{"compound": "BiWSbO6", "space_group": "C2", "method": "r2SCAN", "Froehlich coupling parameter of the electron polaron": 3.31, "electron-polaron binding energy E_b [meV]": 192, "Fröhlich coupling constant α for holes": 3.68, "E_b (hole polaron) [meV]": 214}
{"compound": "Rh7Sn3B2", "space_group": "Cmmm", "method": "r2SCAN", "main component V_zz of the EFG tensor at B [×10²¹ V/m²]": 0.09, "η of the EFG at B": 0.46, "unsigned quadrupole coupling constant (QCC) of B [MHz]": 0.087, "highest pure quadrupole resonance frequency of boron [MHz]": 0.045}
{"compound": "SrZnIn3", "space_group": "Cmcm", "method": "r2SCAN", "unscreened Drude plasma frequency ħω_p [eV]": 4.89, "smallest principal Drude plasma energy ħω_p [eV]": 3.10, "energy of the lowest plasmon mode [eV]": 11.07, "plasmonic figure of merit −ε′/ε″ at 633 nm": 0.11, "solar absorptance α_s (opaque) [%]": 38, "fraction of daylight transmitted by a 10-nm-thick film [%]": 18}
{"compound": "VB2O4", "space_group": "P21/c", "method": "r2SCAN+U", "maximum local moment m_max [μ_B]": 2.29, "μ_0M_s [T]": 0.00, "E(lowest non-FM order) − E(FM) [meV per magnetic atom]": -5.3}